Crystal & Symmetry & Functional & Result \\
\hline
Ba3SrAu3 & P21/m & r2SCAN meta-GGA & unit cell volume (Z = 2) 568.7 Å³ \\
AgH4MoNSe4 & I-4 & vdW-DF-C09 & unit cell volume 380.7 Å³; number of atoms in the cell 22; volume per atom 17.30 Å³ \\
Ti2WSi2C5 & R3m & PET-OMAD-S (machine-learned potential) & cell volume (hexagonal axes) 356.0 Å³; number of formula units Z 3 \\
Ga2SrP2 & P6_3/mmc & r2SCAN meta-GGA & unit cell volume 223.9 Å³; number of atoms in the cell 10; volume per atom 22.39 Å³ \\
NbZrTa2Si2 & Fmm2 & PET-MAD-S 1.6 (machine-learned potential) & cell volume (24 atoms) 403.3 Å³ \\
Ti2ZrNi & P4/mmm & rVV10 & unit cell volume 67.66 Å³; number of formula units Z 1 \\
V2Mn2O9 & Immm & r2SCAN+U & unit cell volume (Z = 2) 303.4 Å³; volume per atom 11.67 Å³ \\
trigonal Te & P3_121 & r2SCAN+D3(BJ)-ATM & unit-cell volume 104.1 Å³; number of atoms in the cell 3; volume per atom 34.70 Å³ \\
K2BF6 & Cm & r2SCAN+rVV10 & unit cell volume 251.9 Å³; number of atoms in the cell 18 \\
AlSe & R3m & DFT-LDA & cell volume (hexagonal axes) 286.2 Å³; number of atoms in the cell 12 \\
zinc blende MgS & - & PBEsol+D4 & cell volume V 177.7 Å³; number of formula units Z 4; volume per atom 22.21 Å³ \\
Hf2TcGa2 & P4/mbm & r2SCAN meta-GGA & cell volume 170.8 Å³; number of formula units Z 2 \\
CuPt2B2 & P6_3/mmc & r2SCAN meta-GGA & unit-cell volume (10 atoms) 115.6 Å³; volume per atom 11.56 Å³ \\
Zn3Ni10Si3 & Amm2 & DFT (PBEsol) & unit cell volume 349.6 Å³; number of formula units Z 2 \\
Mn2LiF6 & Pc & r2SCAN+U & volume of the unit cell 208.4 Å³; number of atoms in the cell 18 \\
Ge2ZnO3 & C2/m & DFT-LDA & cell volume 315.8 Å³; number of formula units Z 4 \\
Al3CdLa2 & Pmm2 & r2SCAN meta-GGA & unit cell volume 298.6 Å³; number of atoms in the cell 12 \\
ZnSc2GeO6 & R-3 & MS1 & volume of the unit cell (hexagonal axes, 30 atoms) 331.1 Å³; volume per atom 11.04 Å³ \\
Sn6Mn6Y & P6/mmm & r2SCAN meta-GGA & volume of the unit cell 255.6 Å³; number of formula units Z 1 \\
VY2AsO8 & I-4m2 & mBEEF & cell volume 320.8 Å³; number of atoms in the cell 24 \\
1T-SnSe2 & P-3m1 & PBE+D3(BJ) & cell volume (Z = 1) 76.40 Å³ \\
α-cristobalite GeO2 & P41212 & DFT (PBEsol) & cell volume 178.5 Å³; number of formula units Z 4 \\
CSi2 & P3m1 & DFT (PBE) & cell volume (6 atoms) 77.53 Å³ \\
HfTe & P6_3/mmc & DFT-LDA & volume of the conventional unit cell 87.63 Å³; number of formula units Z 2 \\
RbSiH2 & C2 & MS0 & volume of the unit cell (Z = 4) 395.6 Å³; volume per atom 24.73 Å³ \\
vacancy-ordered double perovskite Rb2SeBr6 & Fm-3m & HSEsol & unit cell volume 1150 Å³; number of formula units Z 4; volume per atom 31.93 Å³ \\
ScSrPO & Pmc2_1 & DFT (PBEsol) & cell volume 184.4 Å³; number of atoms in the cell 8; volume per atom 23.04 Å³ \\
Sn2CaSrO6 & Imm2 & MACE-MPA-0 (machine-learned potential) & cell volume V (20 atoms) 267.4 Å³ \\
TlMo3Te3 & P6_3/m & PET-OMat-S (machine-learned potential) & conventional cell volume (Z = 2) 378.6 Å³ \\
theta-Al2O3 & - & rigid-ion Morse (force field) & unit cell volume (Z = 4) 178.7 Å³ \\
Pt4ZrSc & F-43m & DFT (PBE) & unit cell volume (Z = 4) 424.2 Å³ \\
SnGd2O2I4 & I4/mmm & r2SCAN+rVV10 & unit cell volume 506.2 Å³; number of atoms in the cell 18 \\